DFT results

1. Bi2InTe4 (R-3m): r2SCAN, intrinsic part, bands filled at 300 K spin Hall conductivity in r2SCAN with the spin along its own flow 90 ħ/e S/cm, spin Hall conductivity in r2SCAN 157 ħ/e S/cm